Simulation summary

| compound | space group | system | functional | remark | result | experimental value |
|---|---|---|---|---|---|---|
| Eu3CdO | Pm-3m | - | r2SCAN+rVV10 | - | density of electronic states at εF 1.25 per eV per atom | - |
| zinc molybdenum nitride (ZnMoN₂) | P6₃mc | at 600 K | r2SCAN | - | cutoff frequency for 50% of the phonon heat transport in 100 nm grains 168 cm⁻¹; cutoff frequency for 90% of the phonon heat transport in 100 nm grains 287 cm⁻¹ | - |
| strontium vanadium oxide (SrV₂O₆) | C2/m | at 2 GPa | r2SCAN | without LO-TO splitting | ω_max(Γ) 926 cm⁻¹ | - |
| Fm-3m Ag(100) on Cmcm ZrGe2(010), fit 2 | - | - | r2SCAN+rVV10 | - | work of separation per unit area 2.16 J/m²; shortest interatomic distance across the interface 2.56 Å; V_CPD -0.0269 eV | - |
| Sr₄RhCu₃ intermetallic | Pmm2 | - | r2SCAN | metallic, and in good metals electrons carry most of the heat | B/G 1.93; longitudinal wave velocity 3.33 km/s; transverse elastic wave velocity vt 1.84 km/s; Debye velocity 2.05 km/s; Debye temperature 202 K; minimum lattice thermal conductivity 0.43 W/(m·K) | - |
| Ag₂CdSiSe₃S | Cm | - | r2SCAN+rVV10 and r2SCAN | signs depend on the cell's orientation | piezoelectric coefficient e11 0.02 C m⁻²; piezoelectric coefficient e12 -0.09 C m⁻²; piezoelectric coefficient e13 -0.05 C m⁻²; piezoelectric coefficient e15 -0.29 C m⁻²; piezoelectric coefficient e24 0.25 C m⁻²; piezoelectric coefficient e26 0.00 C m⁻² | - |
| CdI2-type HfTe₂ | - | -1.6% uniaxial strain along [11-20] | r2SCAN+D3(BJ) | - | a-axis lattice constant 3.960 Å; length of lattice vector c 6.780 Å; mass per unit volume 7.899 g cm⁻³; ⟨dNN⟩ 2.869 Å; shortest Te–neighbor distance in the first coordination shell 2.869 Å; largest Te–ligand distance in the first coordination shell 2.880 Å | unstrained HfTe2 (octahedral, P-3m1): a = 3.949, c = 6.651 Å (metal-rich sample) |
| sodium lithium thallium chloride (NaLiTl₂Cl₄) | Imma | - | r2SCAN+rVV10 | - | avg. Bader vol. (Na) 9.2 Å3; avg. Bader vol. (Li) 4.2 Å3; avg. Bader vol. (Tl) 30.1 Å3; avg. Bader vol. (Cl) 32.3 Å3 | - |